First-principles data

Task: estimate the DFT (r2SCAN) result for tetragonal Cu3Mg4 (I4/mmm, #139).
Answer: mean Bader charge on magnesium atoms 1.24 e and mean Bader charge on copper atoms -1.66 e

Q: What does DFT (r2SCAN) give for U2ZrS5 (Pnma)?
A: The mean Bader charge on uranium atoms is 1.93 e, the mean Bader charge on zirconium atoms is 2.15 e and the mean Bader charge on sulfur atoms is -1.20 e.